Computed values

formula  symmetry  method  result
SScSeTl  #160  SevenNet-l3i5 (machine-learned potential)  conventional cell volume (hexagonal axes) 301.0 Å³; number of atoms in the cell 12
Au2In5SbSn  #44  OFR2  conventional cell volume 464.8 Å³; number of formula units Z 2
Mo3Ni  #221  PW91  conventional cell volume 57.97 Å³; number of atoms in the cell 4
In4PdPt7  #2  DFT (PBEsol)  conventional cell volume (Z = 1) 196.6 Å³
HfScSi4Zr4  #83  r2SCAN meta-GGA  conventional cell volume 186.5 Å³; number of atoms in the cell 10
As2Ga2InP  #156  PET-OMAD-S (machine-learned potential)  conventional cell volume 141.6 Å³; number of atoms in the cell 6
La4PSb2Se  #10  r2SCAN+rVV10  conventional cell volume (8 atoms) 249.6 Å³; volume per atom 31.20 Å³
AsNThZn  #129  HSE06 hybrid DFT  conventional cell volume (8 atoms) 151.4 Å³